Computed values

1. hexagonal NiCuIn2 [P-6m2, No. 187]: PET-OMat-S (machine-learned potential) shear modulus (Hill average) 22.62 GPa, Young's modulus (Hill average) 61.96 GPa, elastic constant C11 84.83 GPa, elastic constant C12 67.17 GPa, elastic constant C13 70.33 GPa, elastic constant C33 158.1 GPa